## CsCl-type MgPd in Pm$\bar{3}$m
optB86b-vdW results
volume of the conventional unit cell: 31.45 Å³
number of atoms in the cell: 2
volume per atom: 15.73 Å³

## BaMgSiO4 in P213
r²SCAN results
volume of the unit cell: 447.2 Å³
number of formula units Z: 4

## SrPbMnUO$_{6}$ in Pc
r2SCAN+U results
cell volume: 287.6 Å³
number of formula units Z: 2

## orthorhombic YAlO$_{3}$
PBEsol results
cell volume V (20 atoms): 202.6 Å³

## Sn$_{6}$Pb$_{5}$Si in P1
PET-OMat-S (machine-learned potential) results
cell volume V: 454.1 Å³
number of formula units Z: 1

## CoCu$_{3}$ in Pmmn
SevenNet-l3i5 (machine-learned potential) results
remark: not the ground state
unit cell volume: 91.96 Å³
number of atoms in the cell: 8

## MnFeO$_{2}$ in I$\bar{4}$2d
r2SCAN+U results
conventional cell volume (Z = 4): 204.5 Å³

## Cu$_{2}$O in Pn$\bar{3}$m
PET-MAD-S 1.6 (machine-learned potential) results
cell volume: 76.31 Å³
number of atoms in the cell: 6